DFT results

| crystal | theory | conventional cell volume (16 atoms) [Å³] | volume per atom [Å³] |
|---|---|---|---|
| wurtzite-stannite Ag2HgGeS4 | HSE06 | 373.4 | 23.34 |